First-principles data

hybrid DFT (HSE06) predicts that a Cr1 F7 Na2 Ni1(011) slab in #74 (top layer 2 F (out of 3 F), then F, from the bulk band edges) has an E_vac − E_VBM of 8.32 eV.
DFT (r2SCAN) predicts that a selenium-for-indium substitution in a-In0.1429Ga0.1429Zn0.1429O0.5714 (mean over sites, Fermi level at the valence band's top, against trigonal Se and tetragonal In) (remark: the same calculation in HSE06 failed its lab check; a learned potential made the glass) has a defect formation energy (q = +3) of 1.99 eV, a defect formation energy (q = +2) of 2.30 eV, a defect formation energy (q = +1) of 2.02 eV and a defect formation energy (q = 0) of 4.32 eV.
hybrid DFT (HSE06) gives Ca1 N2 Sn3 Sr6 in #65 a calculated band gap with SOC of 0.00 eV.
DFT (r2SCAN) predicts that Ga1 Nb1 O5 Sr1 in #15 has a ratio of bulk modulus to shear modulus of 2.35, a longitudinal sound velocity v_L of 6.00 km/s, a v_t of 3.13 km/s, an average sound velocity of 3.50 km/s, a θ_Debye of 436 K and a κ_L,min of 1.2 W/m·K.
r²SCAN+U gives Cs2 F12 K1 Mn3 in #15 an elastic stiffness C11 of 68.0 GPa, an elastic stiffness C12 of 27.1 GPa, an elastic stiffness C13 of 14.8 GPa, an elastic stiffness C22 of 67.3 GPa, an elastic stiffness C23 of 14.3 GPa and an elastic stiffness C33 of 46.3 GPa.
DFT (r2SCAN) gives a Ni3 Rh1 Si2(110) slab in #26 (9.6-Å-thick slab) a specific surface energy of 2.56 J m⁻².
DFT (r2SCAN) gives In3 Nb3 Rh2 in #189 a volume per atom of 18.2 Å3/atom.
r²SCAN+rVV10 gives Cl1 Cu1 H3 N1 in #199 an average Bader charge of Cu of 0.52 e, an average Bader charge of N of -1.17 e, an average Bader charge of H of 0.44 e and an average Bader charge of Cl of -0.66 e.
DFT (r2SCAN) gives a WNi4/ZnO(0001) Schottky contact a specific interface energy γ_i of 2.12 J m⁻².
r²SCAN with HSE06 band edges predicts that Co3Ni on amorphous HfO2 (remark: a learned potential made the glass; doubtful) has a barrier height Φ_Bp of 3.56 eV.
DFT (r2SCAN) predicts that Ga1 La8 Zn2 in #12 has a d_NN(La–Zn) of 3.14 Å and a d_NN(La–Ga) of 3.18 Å.
DFT (r2SCAN) gives Au1 Nb5 in #123 a ρ_calc of 10.20 g cm⁻³, a ⟨d_NN⟩ of 2.834 Å, an a of 3.363 Å, a unit-cell parameter c of 9.519 Å and an average distance from the Au site to its 14 nearest neighbors of 3.056 Å.
DFT-PBEsol predicts that Ba2CaCdC4O12 in Pm (remark: doubtful) has a harmonic mean of the directional hole effective masses of 2.481 mₑ.
DFT (r2SCAN) predicts that Mg1 Ni2 Sb2 Zr1 in #122 has a bulk elastic modulus of 112 GPa.
r²SCAN+rVV10 predicts that Si3S4 in P212121 has a calculated minimum direct band gap of 2.97 eV.
r²SCAN+rVV10 gives Na2Sr5Cl12 in C2/m an average Bader charge of Na of 0.87 e, an average Bader charge of Sr of 1.65 e and an average Bader charge of Cl of -0.83 e.
DFT (r2SCAN) predicts that Cu2 O1 Sc4 in #139 has a ρ_calc of 4.45 g cm⁻³, an E_compound − E_competing phases of 140 meV/atom, a cohesive energy of 4.81 eV/atom and a density of states at the Fermi level of 1.00 per eV per atom.
r²SCAN+rVV10 gives a sodium yttrium bromide(10-1) slab in #14 (top layer Br, then Br) a Δz of surface Br (positive away from the slab center) of -0.07 Å.
DFT (r2SCAN) predicts that Ni1 Pb1 Sc1 in #189 has a calculated bandgap energy of 0.00 eV.
DFT (r2SCAN) predicts that a zinc-blende boron monophosphide(110) slab has a specific surface energy of 2.10 J m⁻².
DFT (r2SCAN) predicts that LaCuHf2N4 in Cmcm has an electron effective mass along [100] of 0.42 mₑ, an effective electron mass in the b direction of 1.3 mₑ and an electron effective mass along c of 2.6 mₑ.
DFT (r2SCAN) gives Ir1 Ni3 in #25 a minimum Ni–Ni interatomic distance of 2.50 Å and a d_NN(Ni–Ir) of 2.53 Å.
DFT (r2SCAN) predicts that Ba1 N2 Ti1 in #129 has a formation energy relative to the convex hull of 0.0 meV/atom, a cohesive energy of 5.60 eV/atom and a ρ_calc of 5.55 g cm⁻³.
optPBE-vdW predicts that Nb1 V1 W2 in #123 has a softest optical mode frequency at q = 0 (negative if unstable) of 105.5 cm⁻¹.
r²SCAN+rVV10 gives LiInBr4 in C2/m a volume per atom of 27.2 Å3/atom.
DFT (r2SCAN) predicts that Al2 In1 Pd3 Y3 in #38 has a magnitude of the Al quadrupole coupling constant of 1.45 MHz and a highest pure quadrupole resonance frequency of aluminum of 0.405 MHz.
DFT (r2SCAN) predicts that an Al1 Ta1(110) slab in #65 has a specific surface energy of 2.46 J m⁻².
DSH predicts that Ba3 S8 Sr5 in #38 has a calculated bandgap energy of 3.52 eV.
DFT (r2SCAN) gives P1 Ru1 Se1 in #14 a formation energy from the elements of -0.54 eV/atom.
r²SCAN+rVV10 predicts that hexagonal HfB2(10-11) deposited on cubic KZnF3(100) (remark: this method failed a lab check: work of separation) has a W_sep of 1.69 J m⁻².
DFT (r2SCAN) gives As1 Bi1 In1 P1 in #160 (periodic 1/1 multilayer) (remark: doubtful: it includes the strain energy of another functional's geometry) a formation energy from the elements of 0.06 eV/atom.
r²SCAN+U gives La3 Mo1 O7 in #19 (temp. 300 K) a lattice thermal conductivity κ_L of 1.9 W/m·K, a κ_lat without phonon-isotope scattering of 1.9 W/m·K, a polycrystalline lattice thermal conductivity (100 nm grain size) of 1.6 W/m·K, a phonon thermal diffusivity of 0.85 mm²/s, a constant-volume heat capacity of 2.28 MJ/(m³ K) and an anharmonic phonon linewidth as a percentage of phonon frequency (weighted by heat capacity) of 3.9.